1. C2N2S3 in Pnma, no. 62: r2SCAN+D4 cell volume V 532.0 Å³, number of formula units Z 4, volume per atom 19.00 Å³
2. HgZn2SeTe2 in P2, no. 3: PET-OMat-S (machine-learned potential) cell volume V (6 atoms) 160.5 Å³
3. La3Ni4Si4 in Immm, no. 71: PBEsol cell volume V 394.6 Å³, number of formula units Z 2, volume per atom 17.94 Å³
4. Si2CGe in P-4m2: PET-OMat-S (machine-learned potential) cell volume V (4 atoms) 61.41 Å³